formula; space group; method; remark; result
In8CoLa2; P4/mmm; r²SCAN; -; volume of the unit cell (Z = 1) 273.4 Å³
CsZnAsSe4; I222; r²SCAN; -; unit cell volume (Z = 2) 493.5 Å³
ScBiAl2O6; R3; MACE-MPA-0 (machine-learned potential); -; cell volume (hexagonal axes, 30 atoms) 337.8 Å³
Ga3Fe5Ge2; Cmcm; r²SCAN; -; volume of the conventional unit cell (40 atoms) 550.8 Å³
rhombohedral barium titanium oxide; -; rigid-ion Morse (force field); doubtful; "unit cell volume (hexagonal axes) 192.3 Å³; number of atoms in the cell 15"
ZrGe5N8; I-4; HSE06; -; "unit-cell volume 334.6 Å³; number of formula units Z 2"
Y2CaPo4; P2/c; r2SCAN+rVV10; -; "conventional cell volume 512.3 Å³; number of formula units Z 2"
Nb2Se8ICl; P1; r2SCAN+D3(BJ); -; "unit cell volume 306.4 Å³; number of formula units Z 1"